First-principles data

Ta4CN3 in Pm, no. 6 / HISS+SOC / cell volume V: 93.15 Å³ / number of atoms in the cell: 8 / volume per atom: 11.64 Å³
ZrTi3Si2Ge2 in Pm / DFT-PBE / cell volume V: 130.6 Å³ / number of formula units Z: 1
V8Pt intermetallic in I4/mmm, no. 139 / r²SCAN+rVV10 / cell volume V: 239.1 Å³ / number of atoms in the cell: 18 / volume per atom: 13.28 Å³
BaSrScTaO6 in F-43m, no. 216 / DFT-PBE / cell volume V (Z = 4): 558.5 Å³ / volume per atom: 13.96 Å³
barium iridium fluoride (BaIrF6) in R-3, no. 148 / DFT (r2SCAN) / cell volume V (hexagonal axes, Z = 3): 343.4 Å³ / volume per atom: 14.31 Å³
SnGe2As3 in P-3m1, no. 164 / optB86b-vdW / cell volume V (6 atoms): 126.4 Å³ / volume per atom: 21.06 Å³
Mg2PbHg3Se3Te3 in Cm, no. 8 / hybrid DFT (HSE06) / cell volume V (24 atoms): 781.4 Å³
silver indium selenide (AgInSe2) in R-3m, no. 166 / PBEsol+D3(BJ) / cell volume V (hexagonal axes, Z = 3): 249.7 Å³ / volume per atom: 20.81 Å³
lanthanum uranium selenide (La2USe5) in Pnma, no. 62 / r²SCAN+rVV10 / cell volume V: 842.2 Å³ / number of atoms in the cell: 32 / volume per atom: 26.32 Å³
thallium sodium indium fluoride (Tl2NaInF6) in I4/m, no. 87 / DFT (LDA) / cell volume V: 301.1 Å³ / number of formula units Z: 2
nickel platinum silicide (Ni2Pt5Si) in Pbam, no. 55 / DFT (r2SCAN) / cell volume V: 222.1 Å³ / number of atoms in the cell: 16
Hf4Pb4C5Ge3 in P3m1, no. 156 / rev-vdW-DF2 / cell volume V (16 atoms): 334.6 Å³
strontium cadmium hafnium oxide (SrCdHf2O6) in R3, no. 146 / r²SCAN+rVV10 / cell volume V (hexagonal axes): 393.6 Å³ / number of formula units Z: 3
HfSnS2Se2 in Pm / PET-OMat-S+D3(BJ) (machine-learned potential) / cell volume V: 142.5 Å³ / number of formula units Z: 1
strontium hafnium selenide (Sr2HfSe4) in Pbam, no. 55 / SevenNet-l3i5+D3(BJ) (machine-learned potential) / cell volume V (Z = 2): 389.0 Å³
Li3HS in P4/mbm, no. 127 / r²SCAN+rVV10 / cell volume V (Z = 2): 109.5 Å³
gallium aluminum arsenide (Ga2AlAs3) in P3m1, no. 156 / DFT-PBEsol / cell volume V: 138.0 Å³ / number of formula units Z: 1
cobalt silicide (CoSi) in P63/mmc, no. 194 / DFT-PBEsol / cell volume V: 48.11 Å³ / number of atoms in the cell: 4
ordered CdSe0.8Te0.2 in R3m, no. 160 / DFT (LDA) / cell volume V (hexagonal axes, 30 atoms): 853.4 Å³
BaGa2 in P4/nmm / DFT-PBE / cell volume V: 175.4 Å³ / number of formula units Z: 2 / volume per atom: 29.23 Å³
TiV2Nb2Cr2 intermetallic in C2/m, no. 12 / DFT (r2SCAN) / cell volume V (Z = 2): 204.0 Å³
Zr2GeSiS2 in P-4m2 / LAK / cell volume V: 107.9 Å³ / number of formula units Z: 1
CoPtCu10 intermetallic in C2/m, no. 12 / DFT (r2SCAN) / cell volume V (24 atoms): 284.9 Å³ / volume per atom: 11.87 Å³
V4Co3Pd3 in Pm / PET-OMat-S (machine-learned potential) / cell volume V (10 atoms): 130.5 Å³